Simulation summary

1. BaPdBi2O6 (space group R3): r²SCAN+D3(BJ)-ATM static permittivity 20
2. carbon dioxide-III (space group Cmce): HSE06+D3 energy of formation -1.3 eV per atom